DFT results

PBEsol predicts that Hg₃MgS₂Se₂ (space group Fmm2) has a conventional cell volume of 845.4 Å³ and a number of formula units Z of 4.

r²SCAN predicts that Al₅Rh₄Ru (space group P4/mmm) has a conventional cell volume of 132.0 Å³, a number of formula units Z of 1 and a volume per atom of 13.20 Å³.

r2SCAN+U predicts that Ce₄O₁₁U₂ (space group C2) has a volume of the unit cell (34 atoms) of 502.9 Å³ and a volume per atom of 14.79 Å³.

r²SCAN predicts that Ta5NbSi4 (space group P4/m) has a unit cell volume of 156.9 Å³, a number of formula units Z of 1 and a volume per atom of 15.69 Å³.

PBEsol predicts that CoMoRu₄ (space group P6̄m2) has a cell volume of 79.35 Å³ and a number of atoms in the cell of 6.

r²SCAN predicts that Rh2CoAs (space group I4/mmm) has a unit-cell volume (Z = 2) of 106.2 Å³.

PBEsol gives beta-AlCo a cell volume of 22.49 Å³ and a number of formula units Z of 1.

PET-OMat-S (machine-learned potential) predicts that MnNbAs2 (space group P-3m1) has a cell volume V (4 atoms) of 67.90 Å³.